Q: What does HSE06 + SOC give for the Zn₀.₈₇₅Mg₀.₁₂₅S₀.₀₆₂₅Se₀.₉₃₇₅/ZnS₀.₃₁₂₅Se₀.₅Te₀.₁₈₇₅ heterojunction on GaAs(001)?
A: The barrier height for electrons going from Zn₀.₈₇₅Mg₀.₁₂₅S₀.₀₆₂₅Se₀.₉₃₇₅ to ZnS₀.₃₁₂₅Se₀.₅Te₀.₁₈₇₅ is 0.021 eV, the barrier height for holes going from Zn₀.₈₇₅Mg₀.₁₂₅S₀.₀₆₂₅Se₀.₉₃₇₅ to ZnS₀.₃₁₂₅Se₀.₅Te₀.₁₈₇₅ is -0.363 eV, the calculated bandgap of Zn₀.₈₇₅Mg₀.₁₂₅S₀.₀₆₂₅Se₀.₉₃₇₅ is 2.458 eV and the calculated bandgap of ZnS₀.₃₁₂₅Se₀.₅Te₀.₁₈₇₅ is 2.115 eV.

Task: estimate the HSE06 + SOC result for the InAlAs (In content 31.25%)/GaAsSb (Sb content 31.25%) heterojunction on InP(110).
Answer: barrier height for electrons going from In₀.₃₁₂₅Al₀.₆₈₇₅As to GaAs₀.₆₈₇₅Sb₀.₃₁₂₅ -0.428 eV, barrier height for holes going from In₀.₃₁₂₅Al₀.₆₈₇₅As to GaAs₀.₆₈₇₅Sb₀.₃₁₂₅ -0.655 eV, calculated bandgap of In₀.₃₁₂₅Al₀.₆₈₇₅As 1.63 eV and calculated bandgap of GaAs₀.₆₈₇₅Sb₀.₃₁₂₅ 0.549 eV

Q: What does HSE06 + SOC give for the InGaAs (In content 43.75%)/InAlP (In content 37.5%) heterojunction on In₀.₃₇₅Ga₀.₆₂₅As(001)?
A: The barrier height for electrons going from In₀.₄₃₇₅Ga₀.₅₆₂₅As to In₀.₃₇₅Al₀.₆₂₅P is 0.479 eV, the barrier height for holes going from In₀.₄₃₇₅Ga₀.₅₆₂₅As to In₀.₃₇₅Al₀.₆₂₅P is 0.631 eV, the calculated bandgap of In₀.₄₃₇₅Ga₀.₅₆₂₅As is 0.723 eV and the calculated bandgap of In₀.₃₇₅Al₀.₆₂₅P is 1.83 eV.

Task: estimate the HSE06 + SOC result for the InAs/InAsP (P content 87.5%) heterojunction on InAs(001).
Answer: barrier height for electrons going from InAs to InAs₀.₁₂₅P₀.₈₇₅ 0.403 eV, barrier height for holes going from InAs to InAs₀.₁₂₅P₀.₈₇₅ 0.199 eV, calculated bandgap of InAs 0.300 eV and calculated bandgap of InAs₀.₁₂₅P₀.₈₇₅ 0.902 eV